Calculated properties

Formula & Space group & System & Functional & Remark & Result & measured \\
\hline
KNaTe & Pnma & holes & HSE06+SOC & - & 300 K Seebeck coefficient when doped to 1e+18 carriers per cubic centimeter 533 uV/K; 300 K Seebeck coefficient when doped to 1e+19 carriers per cubic centimeter 340 uV/K; 300 K Seebeck coefficient when doped to 1e+20 carriers per cubic centimeter 175 uV/K; 300 K Seebeck coefficient when doped to 1e+21 carriers per cubic centimeter 55 uV/K & - \\
Sr2CuOsO6 & I4/m & - & r²SCAN & - & rigidity modulus 51.8 GPa; Young modulus 138 GPa; Poisson's ratio ν 0.33; ρ$_{calc}$ 7.11 g/cm³; K 135 GPa; universal elastic anisotropy index 0.53 & - \\
Ba$_2$P$_2$S$_6$ & P2$_1$/c & holes & HSE06+SOC & - & 600 K Seebeck coefficient when doped to 1e+18 carriers per cubic centimeter 770 uV/K; 600 K Seebeck coefficient when doped to 1e+19 carriers per cubic centimeter 572 uV/K; 600 K Seebeck coefficient when doped to 1e+20 carriers per cubic centimeter 374 uV/K; 600 K Seebeck coefficient when doped to 1e+21 carriers per cubic centimeter 178 uV/K & - \\
Y$_5$NiAg$_4$ & P4/mmm & - & r²SCAN & - & zz component of the Ni electric-field-gradient tensor in its principal axis system 0.41 ×10²¹ V/m²; electric field gradient asymmetry η at the nickel nucleus 0.00; unsigned quadrupole coupling constant (QCC) of Ni 1.62 MHz; position of the highest-frequency peak in the nickel NQR spectrum 0.809 MHz & - \\
Zn$_3$GaAlSe$_6$ & R3 & - & r²SCAN & signs depend on the cell's orientation & 33 component of the linear electro-optic tensor r -3.51 pm/V; 51 component of the linear electro-optic tensor r 1.20 pm/V; 13 component of the linear electro-optic tensor r 1.10 pm/V; 22 component of the linear electro-optic tensor r -0.33 pm/V; 41 component of the linear electro-optic tensor r 0.12 pm/V; 11 component of the linear electro-optic tensor r 0.05 pm/V & - \\
melt-quenched amorphous N$_{18.18}$O$_{45.45}$Si$_{36.36}$ & - & carbon interstitial defect (C$_\text{i}$), mean over sites & HSE & this method failed its lab check in oxides; a learned potential made the glass; HSE06 spreads holes too much in silica & transition level ε(+1/+2) measured from the VBM 1.42 eV; transition level ε(+1/+2) measured down from the CBM 4.03 eV; transition level ε(0/+1) measured from the VBM 1.33 eV; donor ionization energy (0/+1) 4.13 eV; acceptor ionization energy (-1/0) 3.78 eV; transition level ε(-1/0) measured down from the CBM 1.67 eV & - \\
Nd2Ti2O5S2 & I4/mmm & N on S's site, in the growth that favours it most & r²SCAN with HSE06 band edges & further charges may be stable & ΔH$_f$ (E$_F$ = E$_{VBM}$ + E$_g$/2) 2.53 eV & - \\
FePtSbO$_6$ & P$\bar{3}$1c & - & r²SCAN+U & - & mean onsite force constant of the iron atoms 169 N/m; mean onsite force constant of the platinum atoms 733 N/m; mean onsite force constant of the antimony atoms 544 N/m; mean onsite force constant of the oxygen atoms 246 N/m & - \\
InSn$_2$I$_5$ & I4/mcm & - & r²SCAN+rVV10 & - & ρ$_{calc}$ 5.60 g/cm³; ΔE vs. competing phases 12 meV atom⁻¹; atomization energy per atom 2.62 eV per atom & - \\
CrIrBe$_4$ & F$\bar{4}$3m & - & r²SCAN & - & interband part of Im ε(ω) at a photon energy of 0.5 eV 12; interband part of Im ε(ω) at a photon energy of 0.75 eV 18; interband part of Im ε(ω) at a photon energy of 1 eV 17; interband part of Im ε(ω) at a photon energy of 1.25 eV 13; interband part of Im ε(ω) at a photon energy of 1.5 eV 16; interband part of Im ε(ω) at a photon energy of 2 eV 16 & - \\
Ta2NbGeSi5 & #5 & - & GGA-PBEsol & - & lowest Γ-point phonon frequency excluding acoustic modes (imaginary reported as negative) 108.8 cm⁻¹; electron-phonon coupling constant λ 0.408; electron mean free path at 300 K 6.803 nm & - \\
SnSe$_2$ & Fdd2 & - & r²SCAN & - & ρ$_{calc}$ 4.262 g/cm³; ⟨d$_{NN}$⟩ 2.544 Å; unit-cell parameter a 13.33 Å; unit cell dimension b 25.31 Å; lattice parameter c 7.666 Å; average distance from the Sn site to its 4 nearest neighbors 2.547 Å & SnSe2 (trigonal, P-3m1): density 6.01 g/cm³ \\
A15 Cr$_3$Si & - & - & PBE+D3 & - & net magnetization 0.00 μ_B/atom & - \\
(212)-oriented CoIn$_3$ surface & P4$_2$/mnm & no spin & r²SCAN+rVV10 & - & surface formation energy 1.10 J m-2 & - \\
Ra$_2$BiIrO$_6$ & Fm$\bar{3}$m & - & r²SCAN & - & zz component of the Bi electric-field-gradient tensor in its principal axis system 0.00 ×10²¹ V/m²; zz component of the O electric-field-gradient tensor in its principal axis system 9.78 ×10²¹ V/m²; electric field gradient asymmetry η at the oxygen nucleus 0.00; unsigned quadrupole coupling constant (QCC) of O 6.06 MHz; position of the highest-frequency peak in the oxygen NQR spectrum 1.82 MHz & - \\
ErSiO & R$\bar{3}$m & - & r²SCAN & - & mean linear thermal expansion coefficient at 300 K within the full quasi-harmonic approximation (r2SCAN) 7.6 10⁻⁶/K; absolute ratio of negative- to positive-Grüneisen mode contributions to thermal expansion at 300 K, calculated with r²SCAN 0.00 %; minimum eigenvalue of the thermal expansion tensor at T = 300 K calculated with r2SCAN 6.0 10⁻⁶/K; r2SCAN linear thermal expansion coefficient (LTEC) along the direction of maximum expansion at 300 K 10.3 10⁻⁶/K & - \\
Mn$_3$Si$_2$ & R$\bar{3}$m & - & PBEsol+DMFT & - & maximum long-time d-shell magnetic moment in the paramagnetic phase 0.966 Bohr magnetons; max. instantaneous d moment 2.133 Bohr magnetons; quasiparticle mass renormalization 2.332 & - \\
Ba$_2$AgSb & R3m & - & SCAN & - & ΔE$_f$ -0.68 eV per atom & - \\
YZnPS & R$\bar{3}$m & - & r²SCAN+D3(BJ) & - & ΔE$_f$ -1.41 eV per atom & - \\
V$_2$NiCuSi$_2$ & Pmn2$_1$ & - & a learned potential, on a structure that the potential relaxed and DFT didn't & - & equilibrium volume V$_0$ from ML force field relaxation only (no DFT relaxation) 12.36 A^3/atom; formation energy from a machine-learning potential on its own relaxed structure without DFT relaxation -0.424 eV per atom; energy relative to competing phases from a machine-learning potential, on a geometry optimized with the potential but not with DFT 37 meV atom⁻¹ & - \\
orthorhombic Ba2SiO4 & Pnma & Ni on Si's site & r²SCAN with HSE06 band edges & - & transition level ε(-2/-1) measured from the VBM 3.91 eV; transition level ε(-2/-1) measured down from the CBM 2.51 eV; transition level ε(-3/-2) measured from the VBM 5.32 eV; transition level ε(-3/-2) measured down from the CBM 1.10 eV; transition level ε(-4/-3) measured from the VBM 6.23 eV & - \\
Ca$_5$MoN$_5$ & Pbcm & - & r²SCAN & - & d$_{NN}$(Mo–N) 1.86 Å; d$_{NN}$(Ca–N) 2.37 Å & - \\
ZnGaSbTe & Pmc2$_1$ & temperature: 600, bands: hse06, carriers: electrons, doping: 19 & perturbation theory (r²SCAN) & - & electronic dielectric constant supplied to AMSET 11.2 & - \\
BeCN2 & Pnma & neutral Be vacancy, Be-rich & r²SCAN & - & formation energy 4.38 eV & - \\
CoSn$_3$ & Cmce & - & r²SCAN & - & N(E$_F$) including spin-orbit coupling 0.31 per eV per atom & - \\
HgP2 & P43212 & Se on P's site, site 8b at 0.02 0.02 0.63 & HSE & - & transition level ε(-1/+1) measured from the VBM 1.44 eV; transition level ε(-1/+1) measured down from the CBM 0.37 eV & - \\
LaAgOS & P4bm & - & r²SCAN & - & mean onsite force constant of the silver atoms 50 N/m; mean onsite force constant of the lanthanum atoms 181 N/m; mean onsite force constant of the oxygen atoms 141 N/m; mean onsite force constant of the sulfur atoms 79 N/m & - \\
CaF2 & Fm-3m & O on F's site next to a vacancy of F & PBE0 & the host may rearrange around O_F–v_F(+2) & transition level ε(+1/+2) measured from the VBM 2.03 eV & - \\
Hf2MnSe3S3 & Cm & on the lattice of Ti2MnSe3S3 & GGA-PBEsol & - & net magnetization 0.31 μ_B/atom & - \\
H$_{8}$Sr$_{2}$Th & Immm & - & r²SCAN & - & electron effective mass along the a axis 0.46 mₑ; m$_e$* along b 0.85 mₑ; electron m* (∥ c) 9.6 mₑ & - \\
ordered Cr$_2$Sn$_{0.5}$Ge$_{0.5}$N & P$\bar{6}$m2 & - & r²SCAN & - & mean Bader charge on chromium atoms 1.12 e; mean Bader charge on tin atoms -0.51 e; mean Bader charge on germanium atoms -0.73 e; mean Bader charge on nitrogen atoms -1.62 e & - \\
KCoZrS$_3$ & Cmcm & - & r²SCAN & - & E$_{hull}$ 0.0 meV atom⁻¹; atomization energy per atom 4.81 eV per atom; ρ$_{calc}$ 3.67 g/cm³ & - \\